Computed values

We ran r2SCAN+U on triclinic PuTiF6 in P-1 and found that its average Bader volume of Pu is 19.4 Å3, its average Bader volume of Ti is 8.0 Å3 and its average Bader volume of F is 16.6 Å3.